Computed values

According to r2SCAN+rVV10, Ba2ScCl7 (No. 14) has a mean Bader charge (Ba) of 1.64 e, a mean Bader charge (Sc) of 2.01 e and a mean Bader charge (Cl) of -0.76 e.